MgZr2Ta [Pmmm, orthorhombic] / r2SCAN / average volume per atom 21 A^3/atom
Cu [Fm-3m], -1% uniaxial strain along [001] / r²SCAN+D3(BJ)-ATM / calculated band gap 0.0 eV [lab value: unstrained Cu (Fm-3m): band gap 0 eV (a metal, no gap)]
Y10Ge3Se7 [C2/m, monoclinic] / r2SCAN / selenium 4p band centre (filled states only, Fermi level at zero) -4.93 eV
Y8C3OS3 [R-3m, rhombohedral] / r2SCAN / average atomic basin volume of yttrium from Bader analysis 15.8 Å3 / average atomic basin volume of carbon from Bader analysis 20.7 Å3 / average atomic basin volume of oxygen from Bader analysis 15.9 Å3 / average atomic basin volume of sulfur from Bader analysis 26.7 Å3
mercuric iodate [P21, monoclinic] / r²SCAN+rVV10 and r²SCAN / elastic stiffness C44 22.4 GPa / elastic stiffness C55 16.8 GPa / elastic stiffness C66 26.7 GPa / elastic stiffness C15 2.8 GPa / elastic stiffness C25 -2.0 GPa / elastic stiffness C35 -5.5 GPa
TlHfS2Cl [P21/m, monoclinic] / r²SCAN+rVV10 / average volume per atom 26 A^3/atom
Mn3O2(TeO3)2 [C2/m, monoclinic] / r²SCAN+U+rVV10 / E_exf per unit area 25.1 meV/Å^2 / exfoliation energy E_exf (dispersion term omitted) 10.2 meV/Å^2
RbAgH2Cl4 [I222, orthorhombic] / r²SCAN+rVV10 / V_zz(H) 0.53 ×10²¹ V/m² / EFG asymmetry parameter η at the H site 0.00 / magnitude of the H quadrupole coupling constant 0.037 MHz / highest nuclear quadrupole resonance frequency of hydrogen 0.028 MHz / V_zz(Cl) 11.5 ×10²¹ V/m² / EFG asymmetry parameter η at the Cl site 0.59